La6Ge3N2 [I4/mmm] | r2SCAN (remark: metallic, and in good metals electrons carry most of the heat) | ratio of bulk to shear moduli (K/G): 2.18 | longitudinal sound velocity v_L: 4.13 km/s | transverse speed of sound: 2.21 km/s | average elastic wave velocity v_m: 2.47 km/s | θ_D: 244 K | κ_L,min: 0.52 W m⁻¹ K⁻¹
LaPd2GaSi [P4/nmm] | r2SCAN | Bader partial charge averaged over La sites: 1.61 e | Bader partial charge averaged over Pd sites: -0.96 e | Bader partial charge averaged over Ga sites: 0.12 e | Bader partial charge averaged over Si sites: 0.19 e
CaY2Ga6 [P6/mmm] | r2SCAN | CIELAB lightness L*: 74 | CIELAB a*: 5 | colour coordinate b*: 9 | chroma C*: 11
copper chromium disulfide [R3m] | r2SCAN | average spin moment per Cr atom including induced moments: 3 μB